DFT results

At the Stillinger-Weber (force field) level, Zn3SSeTe [Imm2] shows a unit-cell volume of 286.1 Å³, a number of atoms in the cell of 12 and a volume per atom of 23.84 Å³.
At the vdW-DF-C09 level, Ga4AlP5 [R3m] shows a unit-cell volume (hexagonal axes) of 621.7 Å³, a number of formula units Z of 3 and a volume per atom of 20.72 Å³.
According to r2SCAN, SrY4Al5 [P4/mmm] has a unit-cell volume of 246.5 Å³, a number of atoms in the cell of 10 and a volume per atom of 24.65 Å³.
According to vdW-DF3-opt2, ScHS2 [Cmc21] has a unit-cell volume (16 atoms) of 308.8 Å³ and a volume per atom of 19.30 Å³.
At the GFN1-xTB (tight binding) level, GeSi3C6 [R3m] shows a unit-cell volume (hexagonal axes) of 319.6 Å³, a number of formula units Z of 3 and a volume per atom of 10.65 Å³.
According to r2SCAN+D3(BJ), Nb3Ag2 [I4/mmm] has a unit-cell volume of 173.5 Å³ and a number of formula units Z of 2.
According to r2SCAN+rVV10, CuFe2Se4 [Pban] has a unit-cell volume of 316.3 Å³, a number of formula units Z of 2 and a volume per atom of 22.59 Å³.
At the PET-MAD-S 1.6 (machine-learned potential) level, GeSi2C2Sn [P3m1] shows a unit-cell volume of 92.95 Å³ and a number of atoms in the cell of 6.